At the DFT-PBEsol level, La₂Ag₄ZnIn₃ (space group Amm2) shows a softest optical mode frequency at q = 0 (negative if unstable) of 17.45 cm⁻¹.
According to DFT-r2SCAN, WPtCu (space group P4/nmm) (+2% biaxial strain in (110), no Poisson relaxation) has a softest optical mode frequency at q = 0 (negative if unstable) of 43.02 cm⁻¹.